Calculated properties

According to r2SCAN, CuAg3Ga2Al2Te8 (space group C2, No. 5) has a volume of the unit cell of 953.7 Å³, a number of formula units Z of 2 and a volume per atom of 29.80 Å³.

According to r2SCAN+rVV10, the yttrium aluminum telluride Y5Al2Te2 (space group Cmce, No. 64) has a cell volume (36 atoms) of 975.6 Å³.

At the r2SCAN level, L12 LaSn3 shows a unit-cell volume (4 atoms) of 110.5 Å³ and a volume per atom of 27.63 Å³.

At the PBE level, the yttrium aluminum oxide YAlO3 (space group Pnma, No. 62) shows a cell volume V of 208.7 Å³ and a number of atoms in the cell of 20.

At the r2SCAN level, Tb6ScMg22 (space group Fm-3m) shows a cell volume V of 2899 Å³ and a number of formula units Z of 4.

At the PBEsol level, C3Si5 (space group Amm2, No. 38) shows a cell volume V (16 atoms) of 198.7 Å³.

According to N12, intermetallic Fe2Pt3Ni (space group C2/m, No. 12) has a unit cell volume (12 atoms) of 159.1 Å³.

According to r2SCAN, LiMgCr6GaC3 (space group P3m1, No. 156) has a unit cell volume (12 atoms) of 150.7 Å³ and a volume per atom of 12.56 Å³.

At the rev-vdW-DF2 level, the scandium iron chloride ScFeCl6 (space group R3, No. 146) shows a volume of the unit cell (hexagonal axes, 24 atoms) of 573.4 Å³.

According to PET-OMat-S (machine-learned potential), Ga2Al3Sb3As2 (space group Imm2, No. 44) has a volume of the conventional unit cell of 546.5 Å³ and a number of formula units Z of 2.

According to PET-OMat-S (machine-learned potential), Ag3TaSe4 (space group P-43m) has a conventional cell volume of 247.1 Å³, a number of atoms in the cell of 8 and a volume per atom of 30.89 Å³.

According to r2SCAN, the barium iridium oxide Ba3IrO6 (space group Fm-3m, No. 225) has a unit cell volume (Z = 4) of 684.9 Å³ and a volume per atom of 17.12 Å³.

According to r2SCAN, the thorium rhodium phosphide ThRhP (space group I4_1md, No. 109) has a unit cell volume of 238.3 Å³ and a number of formula units Z of 4.

At the r2SCAN level, the potassium lithium bromide KLi4Br5 (space group I-4, No. 82) shows a conventional cell volume of 569.0 Å³, a number of atoms in the cell of 20 and a volume per atom of 28.45 Å³.

According to PBEsol, TiMoN (space group I41md) has a volume of the unit cell (Z = 4) of 141.5 Å³.

At the r2SCAN level, Gd5Ge3C (space group P6_3/mcm, No. 193) shows a cell volume V (18 atoms) of 418.9 Å³.

At the PBEsol level, HfTi2In (space group P4/mmm) shows a volume of the conventional unit cell (4 atoms) of 74.21 Å³.

At the r2SCAN level, intermetallic MgPd3 (space group P6_3/mmc, No. 194) shows a volume of the unit cell (8 atoms) of 122.1 Å³ and a volume per atom of 15.26 Å³.

According to r2SCAN, La2RhIn4Ge2 (space group I4/mmm) has a unit cell volume of 438.6 Å³, a number of formula units Z of 2 and a volume per atom of 24.37 Å³.

At the PBEsol level, Ta3Mo2Co (space group P4/mmm) shows a cell volume V (6 atoms) of 93.28 Å³.

According to PET-OMAD-S+D3(BJ) (machine-learned potential), the aluminum gallium antimonide AlGa3Sb4 (space group P-43m, No. 215) has a cell volume of 221.4 Å³ and a number of formula units Z of 1.

According to r2SCAN+U, the calcium nickel ruthenium oxide CaNi2RuO6 (space group R3, No. 146) has a volume of the unit cell (hexagonal axes, Z = 3) of 326.7 Å³.

According to HISS, intermetallic YScAl4 (space group F-43m, No. 216) has a unit-cell volume of 458.5 Å³ and a number of atoms in the cell of 24.

According to r2SCAN+rVV10, Zr3TiSe2Te6 (space group P2/m, No. 10) has a unit cell volume of 349.8 Å³, a number of atoms in the cell of 12 and a volume per atom of 29.15 Å³.

At the r2SCAN level, Mo3Rh5 (space group Amm2) shows a conventional cell volume of 227.8 Å³, a number of formula units Z of 2 and a volume per atom of 14.24 Å³.

According to PBEsol, In4Sb3P (space group P-43m, No. 215) has a cell volume V (8 atoms) of 257.4 Å³.

At the PBE level, intermetallic Pt3Al3Sn4 (space group Im-3m, No. 229) shows a unit-cell volume of 819.2 Å³ and a number of atoms in the cell of 40.

According to r2SCAN+rVV10, the rubidium sodium lutetium bromide Rb2NaLuBr6 (space group Fm-3m, No. 225) has a unit-cell volume (Z = 4) of 1344 Å³.

At the r2SCAN+rVV10 level, the lanthanum selenide LaSe2 (space group Pma2, No. 28) shows a conventional cell volume (12 atoms) of 310.3 Å³ and a volume per atom of 25.86 Å³.

At the vdW-DF-cx level, the cesium niobium oxide Cs3NbO8 (space group I-42m, No. 121) shows a cell volume of 443.8 Å³, a number of atoms in the cell of 24 and a volume per atom of 18.49 Å³.

According to PBEsol, Sc2SeS (space group R3m) has a conventional cell volume (hexagonal axes) of 219.8 Å³ and a number of atoms in the cell of 12.

According to PBEsol, Fe3Cu3Sb2As (space group P-6, No. 174) (remark: not the ground state) has a unit cell volume of 138.7 Å³ and a number of atoms in the cell of 9.